Computed values

## CuCr2O7·2H2O in P2_1/c
r2SCAN+rVV10 results
in-plane hole effective mass: 14 m₀
DOS effective mass m*_DOS (holes): 8.3 m₀
N_v at 300 K: 6.1e+20 cm⁻³
E(VB) − E(VB−1) in the spin channel of the valence-band maximum: 0.00 eV
energy separation between the spin-up and spin-down valence-band maxima: 0.33 eV